Task: estimate the r2SCAN+U result for FrMgNiF6 (space group Imma).
Answer: energy above hull 12 meV/atom, density 5.24 g/cm³ and formation energy with spin-orbit coupling -2.850 eV/atom

Q: What does r2SCAN+rVV10 give for trigonal C8H5F3N2 (space group P32, #145)?
A: The distance to the next valence band is 0.00 eV.